First-principles data

| compound | symmetry | functional | As–F nearest-neighbor distance [Å] | Hg–F nearest-neighbor distance [Å] | Hg–Br nearest-neighbor distance [Å] |
|---|---|---|---|---|---|
| Hg(AsF6)Br | P1 | r²SCAN+rVV10 | 1.71 | 2.47 | 2.54 |